{"compound": "hexagonal Ba3SbN", "space_group": "P6_3/mmc, #194", "method": "r²SCAN", "net moment [μB/formula unit]": 0.00}
{"compound": "orthorhombic Co2InAg3Cu4", "space_group": "Amm2, #38", "method": "GGA-PBEsol", "remark": "another spin order may be lower", "total magnetic moment [μB/formula unit]": 3.07}
{"compound": "monoclinic KNaCoCl4", "space_group": "P2_1/m, #11", "method": "r²SCAN+U+rVV10", "total spin moment per formula unit [μB]": 0.00}
{"compound": "tetragonal Hf3Se2", "space_group": "I4/mmm, #139", "method": "vdW-DF-cx", "total magnetic moment per formula unit [μB]": 0.00}
{"compound": "orthorhombic In2AlP3", "space_group": "Imm2, #44", "method": "r²SCAN+rVV10", "magnetic moment per formula unit [μB]": 0.00}
{"compound": "β-HgB4O7", "method": "HSE", "net moment per formula unit [μB]": 0.00}
{"compound": "rhombohedral LiErS2", "space_group": "R-3m, #166", "method": "GGA-PBEsol", "remark": "other calculations of this phase find no net moment", "total spin moment [μB/formula unit]": 2.97}
{"compound": "hexagonal LaPt5", "space_group": "P6/mmm, #191", "method": "GGA-PBE", "magnetic moment per formula unit [μB]": 0.00}
{"compound": "cubic antiperovskite Li3OCl", "method": "r²SCAN", "magnetic moment [μB/formula unit]": 0.00}
{"compound": "hexagonal Sc2CoSiN4", "space_group": "P-6m2, #187", "method": "GGA-PBEsol", "remark": "another spin order may be lower", "total magnetic moment per formula unit [Bohr magnetons]": 1.25}
{"compound": "CuHg8Cd3Te12", "space_group": "P1", "method": "r²SCAN+rVV10", "magnetic moment [μB/formula unit]": 0.00}
{"compound": "hexagonal AuCd", "space_group": "P-6m2, #187", "method": "r²SCAN", "magnetic moment [μB per formula unit]": 0.00}
{"compound": "tetragonal BaEu3H4Cl4", "space_group": "I4mm, #107", "method": "LDA+U", "remark": "another spin order may be lower", "total spin moment [μB/formula unit]": 21.0}
{"compound": "tetragonal Be4Te3Se", "space_group": "P-4m2, #115", "method": "r²SCAN", "net moment per formula unit [μB]": 0.00}
{"compound": "tetragonal Sc2Ir5Si2B", "space_group": "P4/mbm, #127", "method": "r²SCAN", "magnetic moment per formula unit [μB]": 0.00}
{"compound": "Mn7Ga2O6", "space_group": "C2/m", "method": "HSE", "remark": "another spin order may be lower", "total spin moment [μB per formula unit]": 29.57}